formula; symmetry; method; result
Sc₄Co₂RuSn; R3̄m, No. 166; r2SCAN; "magnitude of the Sc spin magnetic moment with spin-orbit coupling 0.16 μB; magnitude of the Co spin magnetic moment with spin-orbit coupling 1.61 μB; magnitude of the Ru spin magnetic moment with spin-orbit coupling 0.34 μB"
NiPt; Cmm2; r2SCAN; "magnitude of the Pt spin magnetic moment with spin-orbit coupling 0.28 μB; net μ_spin (SOC) 1.15 μB per formula unit"
Ta4Mn3Co; Pmmm; r2SCAN; "magnitude of the Co spin magnetic moment with spin-orbit coupling 1.63 μB; net μ_spin (SOC) 1.79 μB per formula unit"
MgMnSnO₄; Imma, No. 74; r²SCAN+U; magnitude of the Mn spin magnetic moment with spin-orbit coupling 4.09 μB